DFT results

When Pb2AgLi3Te4 (P3m1) (gap: HSE06, wavelength: 365, period: 100, width: 30, height: 100) is calculated with r2SCAN+rVV10 with the gap of HSE06, with independent particles, the optical constant n of the film at a wavelength of 365 nm is 4.08 and the thin-film extinction coefficient (k) at λ = 365 nm is 2.45.

When Sr8Zr2Ta19Fe14Co7Sn5Sb16S8 (Imm2) (gap: HSE06, wavelength: 365, period: 100, width: 30, height: 150) is calculated with r2SCAN with the gap of HSE06, with independent particles, the optical constant n of the film at a wavelength of 365 nm is 3.14 and the thin-film extinction coefficient (k) at λ = 365 nm is 2.85.

We ran r2SCAN with the gap of VASP's r2SCAN, with independent particles on InCo2Mg2 (P4/mbm) (gap: own, wavelength: 365, period: 100, width: 30, height: 150) and found that its optical constant n of the film at a wavelength of 365 nm is 2.20 and its thin-film extinction coefficient (k) at λ = 365 nm is 3.31.